DFT results

Crystal & Space group & Theory & Result \\
\hline
TiVNbHfO₈ & Pmmm & DFT-PBEsol & conventional cell volume (Z = 1) 133.1 Å³ \\
Bi2RuO6 & C2/c & DFT-r2SCAN & conventional cell volume (72 atoms) 943.2 Å³ \\
Sn₂Ti₅C₃ & R-3m & DFT-r2SCAN & conventional cell volume (hexagonal axes, 30 atoms) 417.0 Å³ \\
Al₆InYO₁₂ & P1 & DFT-PBE & conventional cell volume 222.0 Å³; number of atoms in the cell 20 \\
InLa₃Mg₂ & P4/mmm & DFT-PBEsol & conventional cell volume 178.8 Å³; number of formula units Z 1 \\
NaB₂AsO₆ & P1 & DFT-r2SCAN & conventional cell volume (20 atoms) 220.6 Å³ \\
Ca₇H₁₂At₂ & P-6 & DFT-r2SCAN & conventional cell volume (Z = 1) 317.1 Å³ \\
Ge₃Sc₂Se₃Te₃ & C2/m & DFT-PBE & conventional cell volume 577.5 Å³; number of atoms in the cell 22 \\
TiHfN & Cmmm & DFT-PBEsol & conventional cell volume (12 atoms) 162.5 Å³; volume per atom 13.54 Å³ \\
V4Zn5 & I4/mmm & r2SCAN+rVV10 & conventional cell volume (Z = 2) 243.9 Å³ \\
ZB gallium monoarsenide & - & DFT-PBE & conventional cell volume 189.8 Å³; number of atoms in the cell 8 \\
Cs2GeIF5 & P-6 & r2SCANh & conventional cell volume (9 atoms) 249.6 Å³; volume per atom 27.73 Å³ \\